cryolite-type sodium hexafluorovanadate(III), Zr substituting for vanadium (Zr(V)), 1 out of 4; r²SCAN+D3(BJ); substitutional energy: -2.2 eV
LaCu3Ru4O12 (Im-3, no. 204); r2SCAN; average QTAIM atomic volume of La: 15.8 Å³; average QTAIM atomic volume of Cu: 9.5 Å³; average QTAIM atomic volume of Ru: 10.7 Å³; average QTAIM atomic volume of O: 10.1 Å³
CO2 (Pnma); r²SCAN+D3(BJ) (remark: doubtful); cell length a: 9.050 angstrom; unit cell dimension b: 5.090 angstrom
BaCu2Te2 (Pnma, no. 62), (001) slab, terminated by Ba over Te; r²SCAN+rVV10; surface formation energy: 0.7 J m-2